Task: estimate the HSE12 result for As2FeP2Si4 (P1, No. 1) (remark: doubtful: it includes the strain energy of another functional's geometry).
Answer: formation energy referenced to the P1 phases of FeSi4P4 and FeSi4As4 15.50 meV atom⁻¹

Q: What does DFT-r2SCAN give for AlC3Ti2W2 (P6_3/mmc, No. 194) (remark: the magnetic order is undecided)?
A: The largest atomic magnetic moment is 0.10 μ_B, the volume magnetization μ0M is 0.08 T and the abs(P(EF)) is 2 %.

Q: What does DFT-r2SCAN give for Co4Mn2PbSb (P4/mmm, No. 123)?
A: The V/N is 13.6 Å³/atom.

Q: What does DFT-r2SCAN give for LiCuBr2 (I-42d)?
A: The energy above the convex hull is 30 meV atom⁻¹, the cohesive energy per atom is 3.06 eV atom⁻¹ and the theoretical density is 4.03 g/cm^3.